* Zn2PBr (R3m): PET-OMAD-S+D3(BJ) (machine-learned potential) cell volume V (hexagonal axes, Z = 3) 263.6 Å³
* SnSi2CGe2 (Cm): PET-MAD-S 1.6 (machine-learned potential) cell volume V (Z = 2) 224.7 Å³
* Rb2SiSb2 (Ibam): DFT-PBEsol cell volume V 761.8 Å³, number of formula units Z 4, volume per atom 38.09 Å³
* AlBa6Sb2 (P-62m): r2SCAN+rVV10 cell volume V (Z = 1) 381.9 Å³
* BaLa2O2 (I4/mmm): MACE-MPA-0 (machine-learned potential) cell volume V 335.5 Å³, number of atoms in the cell 10
* Sc2YLaO6 (Pmc2_1): DFT-r2SCAN cell volume V (Z = 2) 255.6 Å³
* HgCu2SiTe4 (Fmm2): PET-OMat-S+D3(BJ) (machine-learned potential) cell volume V 877.8 Å³, number of atoms in the cell 32
* RuGa2O5 (P2/m): DFT-r2SCAN cell volume V (32 atoms) 355.8 Å³
* Na4NpO5 (I4/m): DFT-r2SCAN cell volume V 257.2 Å³, number of atoms in the cell 20, volume per atom 12.86 Å³
* GaBP2 (P3m1): MACE-MPA-0 (machine-learned potential) cell volume V (4 atoms) 62.89 Å³
* KInO2 (P-3m1): SevenNet-0 (machine-learned potential) cell volume V 60.71 Å³, number of formula units Z 1
* PtSSe (P3m1): HSE06+D3(BJ) (remark: doubtful: it relaxed to a cell whose proportions differ from the given one's by over 8%) cell volume V 53.65 Å³, number of atoms in the cell 3, volume per atom 17.88 Å³
* AlGaIn2As4 (Pmm2): DFT (LDA) cell volume V (8 atoms) 198.0 Å³
* GeSi3 (P3m1): DFT-PBE cell volume V 84.52 Å³, number of atoms in the cell 4
* AlB3N4 (P-4m2): DFT-r2SCAN cell volume V (8 atoms) 55.39 Å³, volume per atom 6.923 Å³
* Ga2TeSe (R3m): DFT-r2SCAN cell volume V (hexagonal axes) 344.4 Å³, number of formula units Z 3